DFT-r2SCAN predicts that tetragonal Tl₄PuO₅ (thallium plutonium oxide) (I4/m) has a total spin moment of 0.00 μB/formula unit.